Simulation summary

Calculations on hexagonal Rh<sub>6</sub>CaGe<sub>3</sub>Sb (#187) with r2SCAN (remark: metallic, and in good metals electrons carry most of the heat) yield a K/μ of 2.52, a longitudinal speed of sound of 5.37 km/s, a transverse sound velocity of 2.73 km/s, a mean sound speed of 3.06 km/s, a θ<sub>D</sub> of 361 K and a glass limit of κ<sub>lat</sub> of 0.94 W/m-K.
Calculations on conduction electrons in monoclinic lanthanum yttrium oxide (La<sub>3</sub>Y<sub>13</sub>O<sub>24</sub>) (#5) with HSE06 + SOC yield a maximum power factor per unit relaxation time (PF/τ) at 300 K of 3.0 ×10¹⁰ W/(m K² s), a maximum power factor per unit relaxation time (PF/τ) at 600 K of 7.8 ×10¹⁰ W/(m K² s) and a maximum power factor per unit relaxation time (PF/τ) at 900 K of 12 ×10¹⁰ W/(m K² s).
With r2SCAN, we obtain for Hf<sub>2</sub>La<sub>2</sub>O<sub>7</sub> pyrochlore a modulus of rigidity of 95 GPa and a Young's modulus of 241 GPa.
With r2SCAN, we obtain for orthorhombic Y<sub>3</sub>Cu<sub>4</sub>Ga<sub>4</sub> intermetallic (#71) an E<sub>f</sub> of -0.50 eV per atom.
With r2SCAN, we obtain for tetragonal Ni<sub>4</sub>Rh<sub>4</sub>Pt intermetallic (#139) a spectral reflectance R(λ) at 450 nm of 70 %, a spectral reflectance R(λ) at 550 nm of 72 %, a spectral reflectance R(λ) at 633 nm of 72 % and a spectral reflectance R(λ) at 650 nm of 72 %.
With r2SCAN, we obtain for tetragonal Ag<sub>2</sub>RbPS<sub>4</sub> (#121) an average electron effective mass of 0.27 m₀.
With HSE06, we obtain for tetragonal potassium cadmium fluoride (K<sub>5</sub>CdF<sub>8</sub>) (#82) a max. abs. magnetic moment per F atom (within atomic spheres) of 0.25 μ_B.
With r²SCAN with HSE06 band edges, we obtain for Zr on Sc's site in Y3ScO6 (R-3) (site 3b at 0 0 0.5) an E(−2/−3) - E<sub>VBM</sub> of 6.12 eV and an E<sub>CBM</sub> - E(−2/−3) of 0.10 eV.
Calculations on hexagonal PtAg intermetallic (#187) with r2SCAN yield a CIELAB lightness L* of 81, an a* of 2, a b* (CIELAB color) of 7 and a CIE 1976 a,b chroma of 7.
With HSE06, we obtain for trigonal thallium zinc ruthenium chloride (TlZnRuCl<sub>6</sub>) (#149) a calculated bandgap energy of 1.89 eV.
Calculations on V6PdGa (Pm-3) with r2SCAN yield a mean net atomic charge of V from Bader analysis of 0.51 e, a mean net atomic charge of Pd from Bader analysis of -1.84 e and a mean net atomic charge of Ga from Bader analysis of -1.19 e.
With r²SCAN + SOC, we obtain for cubic MgTiRhAl intermetallic (#216) (remark: The undoped crystal's own electrons and holes change the coefficient by 10 μV/K or more up to 10¹⁸ per cm³ at 600 K and up to 10¹⁹ at 900 K, and the second set's often at heavier doping and lower temperature too. Those values hang on the gap, and on giving electrons and holes the same relaxation time. HSE06 gives these bands a gap of 1.11 eV) an intrinsic conductivity per unit relaxation time (σ/τ) at T = 600 K of 0.0066 ×10¹⁸ per Ω m s and an intrinsic conductivity per unit relaxation time (σ/τ) at T = 900 K of 0.19 ×10¹⁸ per Ω m s.
With r2SCAN, we obtain for Al2Ge2O7 (C2/m) a distance to the convex hull of 123 meV per atom, an E<sub>coh</sub> per atom of 5.55 eV per atom and a mass per unit volume of 4.40 g/cm³.
With r2SCAN, we obtain for Ag3BiSe4 (I-42m) a room-temperature resistivity of 140.0 micro-ohm cm.
With r2SCAN, we obtain for a tin atom occupying an aluminum site in a-Al<sub>40</sub>O<sub>60</sub> (mean over sites, Fermi level at the valence band's top, against grey Sn and fcc Al) (remark: the same calculation in HSE06 failed its lab check; a learned potential made the glass) a ΔH<sub>f</sub> of the defect, charge state +1 of 3.04 eV, a ΔH<sub>f</sub> of the defect, charge state 0 of 5.56 eV and a ΔH<sub>f</sub> of the defect, charge state -1 of 7.75 eV.
With HSE06, we obtain for Lu3Zn2Ga (P4/mmm) an E<sub>f</sub> of -0.45 eV per atom.
Calculations on RhPdSn (P63/mmc) with r2SCAN yield a Rh-site V<sub>zz</sub> of 4.59 ×10²¹ V/m², an asymmetry parameter η of the Rh EFG tensor of 0.00, a Pd-site V<sub>zz</sub> of -4.38 ×10²¹ V/m², an asymmetry parameter η of the Pd EFG tensor of 0.00, a magnitude of C<sub>Q</sub>(Pd) of 69.9 MHz and a highest ν<sub>NQR</sub>(Pd) of 21.0 MHz.
Calculations on tetragonal Sr<sub>2</sub>AgAu<sub>7</sub> intermetallic (#115) with r2SCAN yield a mean net atomic charge of Sr from Bader analysis of 1.49 e, a mean net atomic charge of Ag from Bader analysis of 0.14 e and a mean net atomic charge of Au from Bader analysis of -0.44 e.
Calculations on orthorhombic barium beryllium arsenide (Ba<sub>2</sub>BeAs<sub>2</sub>) (#72) with r²SCAN+rVV10 yield a conduction-band density-of-states effective mass of 0.49 m₀, a conduction-band effective DOS at 300 K of 8.5e+18 per cm³, a ΔE to next CB of 0.16 eV, an effective mass (holes) of 0.48 m₀, a density-of-states mass m<sub>d</sub>* for holes of 2.8 m₀ and an effective density of states at the valence band edge at 300 K of 1.2e+20 per cm³.
Calculations on cubic VTc intermetallic (#221) with r2SCAN yield an Im ε<sub>inter</sub> at ħω = 0.5 eV of 42, an Im ε<sub>inter</sub> at ħω = 0.75 eV of 110, an Im ε<sub>inter</sub> at ħω = 1 eV of 73, an Im ε<sub>inter</sub> at ħω = 1.25 eV of 39, an Im ε<sub>inter</sub> at ħω = 1.5 eV of 27 and an Im ε<sub>inter</sub> at ħω = 2 eV of 29.
Calculations on laurionite-type PbOHI with r2SCAN yield a Pb root mean square displacement (1D RMSD) at 0 K of 0.043 Å, an O root mean square displacement (1D RMSD) at 0 K of 0.067 Å, a H root mean square displacement (1D RMSD) at 0 K of 0.151 Å and an I root mean square displacement (1D RMSD) at 0 K of 0.048 Å.
With r²SCAN + SOC, we obtain for electrons in TeOF2 (P21) a thermopower at 300 K for a doping level of 1e+18 cm⁻³ of -592 μV K⁻¹, a thermopower at 300 K for a doping level of 1e+19 cm⁻³ of -394 μV K⁻¹, a thermopower at 300 K for a doping level of 1e+20 cm⁻³ of -203 μV K⁻¹ and a thermopower at 300 K for a doping level of 1e+21 cm⁻³ of -64 μV K⁻¹.
Calculations on triclinic NiSe<sub>5</sub>SF<sub>2</sub> (#1) with HSE06 (remark: doubtful: it includes the strain energy of another functional's geometry) yield an alloy formation enthalpy from the P-1 parent compounds NiS<sub>6</sub>F<sub>2</sub> and NiSe<sub>6</sub>F<sub>2</sub> of 13.88 meV per atom.
With r2SCAN, we obtain for an aluminum atom occupying a zirconium lattice site in monoclinic ZrO<sub>2</sub> (#14) (remark: the host may rearrange around Al_Zr(+1)) an E(+1/0) - E<sub>VBM</sub> of 0.00 eV.